Simulation summary

## Pd₂InF₈ (space group C2/m)
HSE06 results
unit cell volume (22 atoms): 314.0 Å³